When Nb2S3 (space group P21/m) is calculated with r²SCAN, the formation energy from the elements is -1.3 eV per atom.